DFT results

1. monoclinic Ce₂NaRb₃Se₆ (space group C2/m): r²SCAN+rVV10 mean Bader charge on rubidium atoms 0.79 e, mean Bader charge on sodium atoms 0.86 e, mean Bader charge on cerium atoms 1.87 e, mean Bader charge on selenium atoms -1.16 e
2. orthorhombic HfCrNaO₄ (space group Imma): r²SCAN+U mean Bader charge on sodium atoms 0.87 e, mean Bader charge on chromium atoms 1.85 e, mean Bader charge on hafnium atoms 2.67 e, mean Bader charge on oxygen atoms -1.35 e
3. trigonal Ru₂MgO₆ (space group P3̄1m): r²SCAN mean Bader charge on magnesium atoms 1.78 e, mean Bader charge on ruthenium atoms 2.13 e, mean Bader charge on oxygen atoms -1.01 e
4. tetragonal Cu₂ScLa (space group P4/mmm): r²SCAN mean Bader charge on lanthanum atoms 1.06 e, mean Bader charge on scandium atoms 1.50 e, mean Bader charge on copper atoms -1.28 e
5. Zr4Ti2C3S3 (space group C2/c): r²SCAN mean Bader charge on zirconium atoms 1.83 e, mean Bader charge on titanium atoms 1.63 e, mean Bader charge on carbon atoms -2.16 e, mean Bader charge on sulfur atoms -1.37 e
6. monoclinic NbBa₂N₃ (space group C2/c): r²SCAN mean Bader charge on barium atoms 1.42 e, mean Bader charge on niobium atoms 2.19 e, mean Bader charge on nitrogen atoms -1.67 e
7. monoclinic BiK₃Cl₆ (space group P2₁/c): r²SCAN+rVV10 mean Bader charge on potassium atoms 0.87 e, mean Bader charge on bismuth atoms 1.77 e, mean Bader charge on chlorine atoms -0.73 e
8. KMgFe2Cl8 (space group C2/m): r²SCAN+U+rVV10 mean Bader charge on potassium atoms 0.89 e, mean Bader charge on magnesium atoms 1.74 e, mean Bader charge on iron atoms 1.50 e, mean Bader charge on chlorine atoms -0.71 e